Eu(N3)F (P4/nmm) by r2SCAN+U, with Eu²⁺ and U = 5 eV -> E_g (r2SCAN+U, 4f electrons included) 2.96 eV
EuNi4Au (F-43m) by r2SCAN+U, with Eu²⁺ and U = 5 eV -> E_g (r2SCAN+U, 4f electrons included) 0.00 eV
PbEu3Se4 (Pmmm, orthorhombic) by r2SCAN+U, with Eu²⁺ and U = 5 eV -> E_g (r2SCAN+U, 4f electrons included) 1.33 eV